We ran DFT-r2SCAN on BaZrWO6 (P-31c) and found that its mean electron effective mass is 3.40 m_e.
When Rb2NbBr6 (I4/mmm) is calculated with r2SCAN+rVV10, the mean electron effective mass is 1.50 m_e.
When CsRb3Se12 (P1) is calculated with DFT-r2SCAN, the mean electron effective mass is 1.08 m_e.
When ScPbIO6 (P312) is calculated with DFT (LDA), the mean electron effective mass is 0.62 m_e.
When Ga3Al2N4P (Cm) is calculated with DFT-PBEsol, the mean electron effective mass is 0.19 m_e.
When alpha′-AlH₃ is calculated with DFT-r2SCAN, the mean electron effective mass is 0.58 m_e.
When Sr₂WMoO₈ (I-4) is calculated with vdW-DF-cx+U (remark: doubtful), the mean electron effective mass is 3.03 m_e.
When C8H18Cl3O5Pr (P-1) is calculated with r2SCAN+rVV10, the mean electron effective mass is 38.00 m_e.
We ran r2SCAN+rVV10 on RbKCl₆ (P2/m) and found that its mean electron effective mass is 2.00 m_e.
When Cs₂Ga₂AsPO (Cm) is calculated with WC, the mean electron effective mass is 0.29 m_e.
We ran SCAN+rVV10 on half-Heusler TiIrAs and found that its mean electron effective mass is 0.20 m_e.
We ran r2SCAN+rVV10 on CuAsSe₂ (Pnma) and found that its mean electron effective mass is 0.35 m_e.
When C₁₁H₁₀N₂O₃S (P-1) is calculated with r2SCAN+rVV10, the mean electron effective mass is 2.70 m_e.
When LiMgPS₄ (I-4) is calculated with DFT-r2SCAN, the mean electron effective mass is 0.92 m_e.
We ran DFT-r2SCAN on Nd₃O₃(PO₄) (C2/m) and found that its mean electron effective mass is 0.79 m_e.
We ran r2SCAN+rVV10 on BaAgAuGeS₄ (C2) and found that its mean electron effective mass is 0.44 m_e.